compound, symmetry, system, theory, Sommerfeld constant [mJ/(mol K²)], measured
CuNiSb2, #164, -1% (11-20) biaxial strain, PBEsol+DMFT, 3.984, -
Ag5V2, #139, at the lattice parameters of Ti2Ag5, PBEsol+DMFT, 21.441, -
ScZrV2Sb2, I4mm, -, PBEsol+DMFT, 9.420, -
FeB-type MnB, Pnma, "+1.5% biaxial strain in the (010) plane, other dimensions held", PBEsol+DMFT, 21.08, unstrained MnB (Pnma): Sommerfeld coefficient 5.48 mJ/(mol K²)
ZrVSn, P4/nmm, -, PBEsol+DMFT, 4.992, -
omega-phase titanium (Ti), -, -, PBEsol+DMFT, 2.273, "Ti (P63/mmc): Sommerfeld coefficient 3.32 mJ/(mol K²) (normal state, critically selected value, low-temperature calorimetry)"
NiCo4, #71, +1.6% (100) biaxial strain, PBEsol+DMFT, 87.05, -
VRu4HfN6, #156, -, PBEsol+DMFT, 11.84, -
ZnCuNiRh, #216, -, PBEsol+DMFT, 17.764, -
PdIrHf, #63, -, PBEsol+DMFT, 3.435, -
SnInPd3Ni3, #6, +2% (010) biaxial strain, PBEsol+DMFT, 12.864, -
Co2IrZr3, #164, at the lattice parameters of Ti3IrCo2, PBEsol+DMFT, 17.310, -
PtV2S4Se2, #156, -, PBEsol+DMFT, 46.908, -
TiW2N3, R32, -, PBEsol+DMFT, 5.646, -
Pt3PdTe5Se3, #146, -, PBEsol+DMFT, 13.10, -
Ni2YC2, #70, -, PBEsol+DMFT, 6.570, -
Al3FeSc4, #123, -, PBEsol+DMFT, 9.088, -
δ′-niobium mononitride (NbN), -, -, PBEsol+DMFT, 1.058, NbN (phase not stated): Sommerfeld coefficient 2.6 mJ/(mol K²) (low-temperature specific heat)
VTa3C2, #6, -, PBEsol+DMFT, 4.752, -
VTe2, P-3m1, -, PBEsol+DMFT, 21.849, -
VTiHfN3, #156, -0.8% (0001) biaxial strain, PBEsol+DMFT, 19.794, -
InRh2Ba(10-10) slab, #194, film thickness 8.0 Å, PBEsol+DMFT, 16.752, -
ZnNi2Sc(110) slab, #123, film thickness 4.4 Å, PBEsol+DMFT, 7.080, -
Ag3CoSc4, #123, [001] axis strained uniaxially by +2.4%, PBEsol+DMFT, 17.840, -